Within r²SCAN, FeCoRuGe (F-43m) is found to have a volume of the unit cell of 200.3 Å³ and a number of formula units Z of 4.

Cs<sub>3</sub>MgH<sub>5</sub> (P4/mmm) was studied in r²SCAN, where its volume of the unit cell equals 201.2 Å³ and its number of atoms in the cell equals 9.

Within r²SCAN+rVV10, Ca2CdTe3 (Cc) is found to have a volume of the unit cell (Z = 4) of 972.5 Å³ and a volume per atom of 40.52 Å³.

Th<sub>2</sub>N<sub>2</sub>Te (I4/mmm) was studied in r²SCAN+rVV10, where its volume of the unit cell (Z = 2) equals 218.6 Å³.